Simulation summary

paratellurite (tellurium dioxide) by G0W0 with spin-orbit coupling => computed band gap 4.50 eV; vs measured: optical gap 3.75 eV (α)
NaGdSiS4 (P21/c) by DFT-r2SCAN (remark: the magnetic order is undecided) => net magnetic moment 0.00 μB/atom